HSE06 hybrid DFT run on ZnGaON in Pca21, N vacancy (remark: further charges may be stable) finished: (+3/+1) thermodynamic transition level above the valence band edge = 0.70 eV, (+3/+1) thermodynamic transition level below the conduction band edge = 1.97 eV, (+1/0) thermodynamic transition level above the valence band edge = 2.65 eV, (+1/0) thermodynamic transition level below the conduction band edge = 0.03 eV
r2SCAN meta-GGA run on α-quartz silicon(IV) oxide in P3_221, pair made of substitutional magnesium on the silicon site and substitutional carbon on the oxygen site (Mg_Si–C_O) (remark: C_O–Mg_Si(-3) may not be converged; C_O–Mg_Si(-4) may not be converged) finished: (−3/−4) thermodynamic transition level above the valence band edge = 6.84 eV
HSE06 hybrid DFT run on monoclinic In2BaO4 in P2_1/m, indium self-interstitial (In_i) finished: (+3/+1) thermodynamic transition level above the valence band edge = 1.94 eV, (+3/+1) thermodynamic transition level below the conduction band edge = 1.76 eV
r2SCAN with HSE06 band edges run on monoclinic barium disilicate, substitutional chromium on the silicon site (Cr_Si), 8f site at (0.07, 0.11, 0.77) finished: (+2/+1) thermodynamic transition level above the valence band edge = 0.78 eV, (+2/+1) thermodynamic transition level below the conduction band edge = 5.79 eV, (+1/0) thermodynamic transition level above the valence band edge = 2.09 eV, (+1/0) thermodynamic transition level below the conduction band edge = 4.48 eV, (0/−1) thermodynamic transition level above the valence band edge = 4.38 eV, (0/−1) thermodynamic transition level below the conduction band edge = 2.20 eV
HSE06 hybrid DFT run on rhombohedral In4CdAs4S in R3m, substitutional gadolinium on the cadmium site (Gd_Cd) (remark: 4f levels left out) finished: (+1/0) thermodynamic transition level above the valence band edge = 0.47 eV, (+1/0) thermodynamic transition level below the conduction band edge = 0.00 eV
PBE0 run on h-BN in P63/mmc, interstitial H next to interstitial H (remark: H_i–H_i(+2) is lower with its parts further apart) finished: (+2/0) thermodynamic transition level above the valence band edge = 1.45 eV
DD-RSH-CAM run on monoclinic ordered Sc0.125Al0.875N in Cm, aluminum-on-scandium antisite defect (Al_Sc) finished: (+1/0) thermodynamic transition level above the valence band edge = 0.33 eV, (+1/0) thermodynamic transition level below the conduction band edge = 5.74 eV
r2SCAN meta-GGA run on zincite (zinc monoxide), pair made of substitutional fluorine on the oxygen site and substitutional copper on the zinc site (F_O–Cu_Zn) finished: (+1/0) thermodynamic transition level above the valence band edge = 1.08 eV
DD-RSH-CAM run on monoclinic Al2Ca3P4 in C2/c, phosphorus vacancy (V_P), 8f site at (0.16, 0.09, 0.94) finished: (+3/+2) thermodynamic transition level above the valence band edge = 0.17 eV, (+3/+2) thermodynamic transition level below the conduction band edge = 1.95 eV, (+2/+1) thermodynamic transition level above the valence band edge = 0.24 eV, (+2/+1) thermodynamic transition level below the conduction band edge = 1.88 eV, (+1/0) thermodynamic transition level above the valence band edge = 1.54 eV, (+1/0) thermodynamic transition level below the conduction band edge = 0.58 eV
HSE06 hybrid DFT run on tetragonal ZnMg2N2 in I4/mmm, substitutional oxygen on the nitrogen site (O_N) (remark: further charges may be stable) finished: (+1/0) thermodynamic transition level above the valence band edge = 1.29 eV, (+1/0) thermodynamic transition level below the conduction band edge = 0.04 eV
HSE06 hybrid DFT run on tetragonal ordered Hg0.5Zn0.5Se in I-42d, selenium-on-zinc antisite defect (Se_Zn) (remark: further charges may be stable) finished: (+2/+1) thermodynamic transition level above the valence band edge = 0.27 eV, (+2/+1) thermodynamic transition level below the conduction band edge = 0.73 eV, (+1/0) thermodynamic transition level above the valence band edge = 0.43 eV, (+1/0) thermodynamic transition level below the conduction band edge = 0.58 eV
r2SCAN with HSE06 band edges run on cubic dimagnesium silicate (Mg2SiO4) in Fd-3m, oxygen self-interstitial (O_i) (remark: further charges may be stable) finished: (+1/0) thermodynamic transition level above the valence band edge = 1.18 eV, (+1/0) thermodynamic transition level below the conduction band edge = 5.80 eV, (0/−2) thermodynamic transition level above the valence band edge = 4.73 eV, (0/−2) thermodynamic transition level below the conduction band edge = 2.26 eV
r2SCAN+rVV10 with HSE06 band edges run on monoclinic As2SeS2 in P2_1/c, arsenic vacancy (V_As), reduced coordinates (0.29, 0.67, 0.98), position 4e finished: (+1/−1) thermodynamic transition level above the valence band edge = 0.91 eV, (+1/−1) thermodynamic transition level below the conduction band edge = 0.88 eV, (−1/−3) thermodynamic transition level above the valence band edge = 1.54 eV, (−1/−3) thermodynamic transition level below the conduction band edge = 0.25 eV
HSE06 hybrid DFT run on rhombohedral neodymium gallium borate (NdGa3(BO3)4) in R32, substitutional cobalt on the gallium site (Co_Ga) (remark: 4f levels left out) finished: (+1/0) thermodynamic transition level above the valence band edge = 0.51 eV, (+1/0) thermodynamic transition level below the conduction band edge = 6.13 eV, (0/−1) thermodynamic transition level above the valence band edge = 2.29 eV, (0/−1) thermodynamic transition level below the conduction band edge = 4.35 eV, (−1/−2) thermodynamic transition level above the valence band edge = 6.18 eV, (−1/−2) thermodynamic transition level below the conduction band edge = 0.46 eV
HSE06 hybrid DFT run on monoclinic ordered BeSiAs1.5P0.5 in C2, beryllium vacancy (V_Be) (remark: further charges may be stable) finished: (0/−1) thermodynamic transition level above the valence band edge = 0.52 eV, (0/−1) thermodynamic transition level below the conduction band edge = 1.08 eV, (−1/−2) thermodynamic transition level above the valence band edge = 0.92 eV, (−1/−2) thermodynamic transition level below the conduction band edge = 0.69 eV
r2SCAN+rVV10 with HSE06 band edges run on wurtzite CdTe in P63mc, I on Te's site finished: (+1/0) thermodynamic transition level above the valence band edge = 1.60 eV, (+1/0) thermodynamic transition level below the conduction band edge = 0.02 eV; vs experimental value: CdTe (F-43m): defect level below the conduction band 14.8 meV (for I, donor, Te site, Hall effect), defect level below the conduction band 14 meV, or 0.014 eV (for I, donor, Te site, photoluminescence)
HSE06 hybrid DFT run on CdZn3Se4 in P-43m, Li on Zn's site (remark: further charges may be stable) finished: (0/−1) thermodynamic transition level above the valence band edge = 0.11 eV, (0/−1) thermodynamic transition level below the conduction band edge = 1.99 eV
DD-RSH-CAM run on tetragonal In3CuP2Te2 in P-4m2, copper vacancy (V_Cu) finished: (0/−1) thermodynamic transition level above the valence band edge = 0.04 eV, (0/−1) thermodynamic transition level below the conduction band edge = 0.93 eV
HSE06 hybrid DFT run on baghdadite (ZrCa3Si2O9), substitutional holmium on the calcium site (Ho_Ca), reduced coordinates (0.12, 0.17, 0.09), position 4e (remark: further charges may be stable; 4f levels left out) finished: (+1/0) thermodynamic transition level above the valence band edge = 5.60 eV, (+1/0) thermodynamic transition level below the conduction band edge = 0.73 eV
HSE06 hybrid DFT run on sinoite (disilicon dinitride oxide), tantalum interstitial (Ta_i) finished: (−2/−3) thermodynamic transition level above the valence band edge = 5.61 eV, (−2/−3) thermodynamic transition level below the conduction band edge = 0.98 eV
r2SCAN+rVV10 with HSE06 band edges run on BaGe2As2 in P42mc, Ba vacancy, site 2a at 0 0 0 finished: (0/−1) thermodynamic transition level above the valence band edge = 0.01 eV, (0/−1) thermodynamic transition level below the conduction band edge = 0.69 eV, (−1/−2) thermodynamic transition level above the valence band edge = 0.04 eV, (−1/−2) thermodynamic transition level below the conduction band edge = 0.66 eV
HSE06 hybrid DFT run on tetragonal NbO5As in P4/n, arsenic-on-niobium antisite defect (As_Nb) (remark: further charges may be stable) finished: (+2/+1) thermodynamic transition level above the valence band edge = 1.23 eV, (+2/+1) thermodynamic transition level below the conduction band edge = 3.61 eV, (+1/0) thermodynamic transition level above the valence band edge = 1.96 eV, (+1/0) thermodynamic transition level below the conduction band edge = 2.87 eV, (0/−2) thermodynamic transition level above the valence band edge = 3.52 eV, (0/−2) thermodynamic transition level below the conduction band edge = 1.32 eV
r2SCAN+rVV10 with HSE06 band edges run on zinc blende indium monoarsenide in F-43m, substitutional chromium on the indium site (Cr_In) finished: (+1/0) thermodynamic transition level above the valence band edge = 0.15 eV, (+1/0) thermodynamic transition level below the conduction band edge = 0.27 eV; vs experimental value: InAs (F-43m): defect level below the conduction band 160 meV (for Cr, donor)
r2SCAN with HSE06 band edges run on Cu2CdGeSeS3 in Cm, Ge vacancy finished: (+2/+1) thermodynamic transition level above the valence band edge = 0.47 eV, (+2/+1) thermodynamic transition level below the conduction band edge = 0.94 eV
r2SCAN with HSE06 band edges run on tetragonal ordered Ga0.75Al0.25P in I-42m, substitutional carbon on the phosphorus site (C_P) finished: (0/−1) thermodynamic transition level above the valence band edge = 0.07 eV, (0/−1) thermodynamic transition level below the conduction band edge = 2.22 eV
r2SCAN meta-GGA run on orthorhombic hafnium(IV) oxide (HfO2) in Pca2_1, pair made of substitutional tantalum on the hafnium site and substitutional aluminum on the hafnium site (Ta_Hf–Al_Hf) (remark: some electrons of Al_Hf–Ta_Hf(-6) may be the host's own; Al_Hf–Ta_Hf(-6) may not be converged; some electrons of Al_Hf–Ta_Hf(-8) may be the host's own; Al_Hf–Ta_Hf(-8) may not be converged) finished: (−6/−8) thermodynamic transition level above the valence band edge = 5.13 eV
r2SCAN meta-GGA run on monoclinic gallium sesquioxide, pair made of a gallium vacancy and substitutional calcium on the gallium site (V_Ga–Ca_Ga) (remark: Ca_Ga–v_Ga(0) can rearrange into a lower defect; Ca_Ga–v_Ga can rearrange into a lower defect) finished: (0/−1) thermodynamic transition level above the valence band edge = 1.41 eV
DD-RSH-CAM run on orthorhombic CsS4SiSm in P2_12_12_1, substitutional Co impurity at the Sm site (remark: 4f levels left out) finished: (+2/−1) thermodynamic transition level above the valence band edge = 1.22 eV, (+2/−1) thermodynamic transition level below the conduction band edge = 3.45 eV
r2SCAN with HSE06 band edges run on wurtzite GaP in P63mc, P vacancy (remark: further charges may be stable) finished: (+1/−1) thermodynamic transition level above the valence band edge = 1.03 eV, (+1/−1) thermodynamic transition level below the conduction band edge = 1.13 eV, (−1/−3) thermodynamic transition level above the valence band edge = 1.54 eV, (−1/−3) thermodynamic transition level below the conduction band edge = 0.62 eV
r2SCAN+rVV10 with HSE06 band edges run on V2O3(SeO3)2 in P21/c, F on O's site, site 4e at 0.06 0.54 0.84 (remark: further charges may be stable) finished: (+1/0) thermodynamic transition level above the valence band edge = 2.60 eV, (+1/0) thermodynamic transition level below the conduction band edge = 0.70 eV
DD-RSH-CAM run on B-ditantalum pentoxide in C2/c, substitutional fluorine on the oxygen site (F_O), 8f site at (0.11, 0.45, 0.97) (remark: further charges may be stable) finished: (+1/0) thermodynamic transition level above the valence band edge = 5.00 eV, (+1/0) thermodynamic transition level below the conduction band edge = 0.70 eV
PBE0 run on wurtzite beryllium monoxide, pair made of an oxygen vacancy and substitutional boron on the beryllium site (V_O–B_Be) (remark: B_Be–v_O(-3) can rearrange into a lower defect; B_Be–v_O can rearrange into a lower defect) finished: (−1/−3) thermodynamic transition level above the valence band edge = 8.35 eV